r2SCAN run on ScSbO4 (P21/c), 600 K finished: lattice contribution to the thermal conductivity = 9.8 W/m-K, monoisotopic lattice thermal conductivity = 9.8 W/m-K, phonon thermal conductivity κ_ph in grains of size 100 nm = 7.0 W/m-K, lattice thermal diffusivity α_L = 3.1 mm²/s, isochoric heat capacity Cv = 3.21 MJ/(m³ K), specific-heat-weighted anharmonic phonon linewidth in percent of frequency = 2.5
r2SCAN run on HfO(SO4) (C2/c) finished: principal EFG component V_zz at the S site = -1.80 ×10²¹ V/m², S quadrupolar asymmetry parameter η_Q = 0.69, magnitude of C_Q(S) = 3.02 MHz, frequency of the uppermost S NQR line = 1.62 MHz
r²SCAN+U run on Li4CrPaO6 (C2) finished: oxygen 2p occupation number per atom = 4.9, VBM-referenced center of mass of the occupied O 2p partial DOS = -2.80 eV
r2SCAN run on Mg4V2O9 (P-3c1), 600 K finished: median mean free path of heat carriers = 8.0 nm, median group velocity v_g of the heat carriers = 4.6 km s⁻¹, median relaxation time τ of the heat carriers = 1.4 ps
r2SCAN run on CaMnGe (P4/nmm) finished: density = 4.34 g/cm3, energy relative to the most stable decomposition products = -94 meV per atom, cohesive energy = 3.69 eV/atom
r2SCAN run on Tl3VO4 (Imm2) finished: maximum Pockels coefficient r_max = 1.52 pm/V, largest product of the cubed refractive index and the Pockels coefficient = 18.6 pm/V, max. EO figure of merit n³r/ε_r (ε_r parallel to the field) = 1.39 pm/V
r²SCAN+U run on CaMoF5 (P21/c) finished: stiffness matrix element C46 = 15.6 GPa
r²SCAN with spin–orbit coupling run on Ca3Mg2Cu2As4 (P-3m1), n-type conduction (remark: The undoped crystal's own electrons and holes change the coefficient by 10 μV/K or more up to 10¹⁸ per cm³ at 600 K and up to 10¹⁹ at 900 K, and the second set's often at heavier doping and lower temperature too. Those values, of which some even have their sign reversed, hang on the gap, and on giving electrons and holes the same relaxation time. r2SCAN usually makes a gap too narrow. HSE06 gives these bands a gap of 0.87 eV) finished: peak relaxation-time-normalized power factor at 300 K with S at least 100 μV K⁻¹ in absolute value = 13 ×10¹⁰ W/(m K² s)
r²SCAN+rVV10 run on 2H-NbS2 finished: electron effective mass = 2.60 m_0
HSE06 with spin–orbit coupling run on GaAsSb (31.25% Sb)/Al0.1875Ga0.8125As0.6875Sb0.3125 heterostructure, pseudomorphic on AlAs(001) finished: CBO (Al0.1875Ga0.8125As0.6875Sb0.3125 relative to GaAs0.6875Sb0.3125) = 0.168 eV, VBO (GaAs0.6875Sb0.3125 relative to Al0.1875Ga0.8125As0.6875Sb0.3125) = 0.0914 eV, calculated E_g(GaAs0.6875Sb0.3125) = 0.900 eV, calculated E_g(Al0.1875Ga0.8125As0.6875Sb0.3125) = 1.16 eV
r2SCAN run on CaPdZnGa2 (I-4m2) finished: calculated band-gap energy = 0.00 eV
r2SCAN run on K(H3PO4)(H2PO4) (P21/c) finished: distance to the convex hull = 0.0 meV per atom, cohesive energy = 4.42 eV/atom, density = 2.13 g/cm3
HSEsol run on RuCu2Ti (F-43m) (remark: without LO-TO splitting) finished: highest Γ-point phonon frequency = 240 cm-1
r2SCAN run on LiScPdGe (F-43m) finished: one-dimensional rms displacement of Li atoms at 0 K = 0.086 Å, one-dimensional rms displacement of Sc atoms at 0 K = 0.045 Å, one-dimensional rms displacement of Pd atoms at 0 K = 0.039 Å, one-dimensional rms displacement of Ge atoms at 0 K = 0.040 Å
HSE06 run on YCuS2 (Pnma), Cu(2p3/2) photoemission peak finished: binding energy with respect to the top of the valence band = 929.51 eV
r²SCAN+rVV10 run on Ti3IrS8 (R-3m) finished: unscreened free-carrier plasma energy ħω_p = 2.52 eV, smallest principal Drude plasma energy ħω_p = 0.33 eV, first (lowest) plasmon energy = 7.45 eV, solar absorptance of an opaque sample = 65 %, T_lum (film thickness 10 nm) = 43 %, width of the energy range where the principal components of Re ε differ in sign = 0.27 eV
r2SCAN run on Sr2Fe4GeP3 (Amm2) finished: average volume per atom = 18.3 Å3/atom
PBE0 run on sinoite (Si2N2O), complex of a N-on-O antisite and a N-on-O antisite finished: metastable (0/1-) charge transition level above the VBM = 3.14 eV, metastable (1-/2-) charge transition level above the VBM = 3.08 eV
HSE06 run on Ba2GaSnSe5 (Cmc21) finished: calculated band gap including spin-orbit coupling = 0.00 eV
r²SCAN+rVV10 with HSE06 band edges run on tetragonal HfO2(001) on tetragonal Si3Ge(110) [diamond structure (100)] finished: VBO (HfO2 relative to Si3Ge) = -4.61 eV, CBO (HfO2 relative to Si3Ge) = 0.87 eV
r²SCAN+rVV10 run on BaYAuTe2S (Cmcm) finished: barium 5p occupation number per atom = 6.0, VBM-referenced center of mass of the occupied Ba 5p partial DOS = -13.44 eV, yttrium 4d occupation number per atom = 1.9, gold 5d occupation number per atom = 9.7, VBM-referenced center of mass of the occupied Au 5d partial DOS = -4.15 eV, tellurium 5s occupation number per atom = 1.8
r²SCAN+rVV10 shifted to the HSE06 gap run on C18H12F2O6 (P21/c) finished: direct absorption onset at α = 1 μm⁻¹ = 4.96 eV, calculated onset energy in excess of the band gap E_g = 0.01 eV, direct absorption onset at α = 10 μm⁻¹ = 5.26 eV, α_dir(589 nm) = 0.00 per μm, photovoltaic efficiency limit of a 0.5 μm film from direct optical transitions = 0.0 %
r2SCAN run on MoMnAl2 (P4mm) finished: orbital-resolved DOS at E_F for Mo 4d (eV⁻¹ per Mo atom) = 0.48, orbital-resolved DOS at E_F for Mn 3d (eV⁻¹ per Mn atom) = 0.51, orbital-resolved DOS at E_F for Al 3p (eV⁻¹ per Al atom) = 0.068
MACE-MPA-0 (machine-learned potential) run on MoPd8 (I4/mmm), (001) in-plane biaxial strain of -1.5% finished: E_strain = 4.161 meV per atom, mean in-plane stress (negative in compression) = -3.006 GPa
HSE06 run on (010) β-CuB4O7 surface, outermost layer O, subsurface 2 B (out of B2O4), Cu, 4 O (out of B2O4) and 2 O, from the bulk band edges finished: surface IP = 7.66 eV
PET-OMat-S (machine-learned potential) run on Fe3CoPdMn (P3m1) finished: G_H = 52.99 GPa, Young's modulus (Voigt–Reuss–Hill average) = 139.7 GPa, elastic stiffness c11 = 231.2 GPa, elastic stiffness c12 = 96.55 GPa, elastic stiffness c13 = 71.14 GPa, elastic stiffness c33 = 214.1 GPa
r²SCAN+SOC run on A15 Nb3Pt (Pm-3n), Mg substituting for Pt, 1 in 8 finished: average DOS within approximately ±0.4 eV of the Fermi level = 0.954 states/eV per atom
r²SCAN+rVV10 with HSE06 band edges run on cubic Ti2C(110)/rock-salt NaH(100) stack (remark: this method failed a lab check: a barrier's change between two metals on one substrate) finished: n-SBH = 2.35 eV, p-SBH = 2.55 eV
r2SCAN run on CaAl2SiN4 (Pmn21) finished: one-dimensional rms displacement of Ca atoms at 0 K = 0.045 Å, one-dimensional rms displacement of Al atoms at 0 K = 0.043 Å, one-dimensional rms displacement of Si atoms at 0 K = 0.039 Å, one-dimensional rms displacement of N atoms at 0 K = 0.050 Å
r2SCAN run on La2Zn2Ga (Cmmm) finished: (ρλ)_max (worst transport axis) = 18.0 ×10⁻¹⁶ Ω m², current spin polarization = 1 %
r2SCAN run on Na4Sn4(C2O4)3F6 (P-1) finished: distance to the convex hull = 114 meV per atom, cohesive energy = 4.99 eV/atom, density = 3.55 g/cm3, DFT+SOC formation energy = -1.782 eV/atom
r2SCAN run on CuGaRhO4 (Imma) finished: E_f = -1.26 eV/atom